Computed values

Formula, Space group, Theory, Result
Lu-Ag-In compound LuAg4In, F-43m, r2SCAN, volume of the conventional unit cell 470.6 Å³; number of atoms in the cell 24
cobalt germanide Co3Ge4, C2/m, r2SCAN, unit-cell volume (14 atoms) 196.4 Å³; volume per atom 14.03 Å³
W-Mo compound W3Mo, Cmmm, SevenNet-l3i5 (machine-learned potential), cell volume 129.0 Å³; number of formula units Z 2
YC2H, Cmcm, r2SCAN, conventional cell volume 161.9 Å³; number of atoms in the cell 16
ZnCd4SeS4, P1, r2SCAN, cell volume V (10 atoms) 247.8 Å³
Al2PSb, R3m, PBEsol, cell volume (hexagonal axes) 294.3 Å³; number of formula units Z 3
Fe-Sn-Pb compound FeSnPb, Ima2, r2SCAN, conventional cell volume (12 atoms) 257.7 Å³
indium antimonide InSb, P4_2/mnm, AM05, volume of the conventional unit cell (Z = 4) 296.4 Å³
calcium gallium antimonide CaGa2Sb, P4/mmm, SevenNet-l3i5 (machine-learned potential), unit cell volume (4 atoms) 95.73 Å³
Si2GeC, Cm, PET-OMat-S (machine-learned potential), conventional cell volume 259.1 Å³; number of atoms in the cell 16
CrNbCN, R3m, SCAN, conventional cell volume (hexagonal axes) 120.5 Å³; number of atoms in the cell 12; volume per atom 10.04 Å³
Cd4FeOTe4, I-4, SevenNet-l3i5 (machine-learned potential), conventional cell volume (20 atoms) 600.5 Å³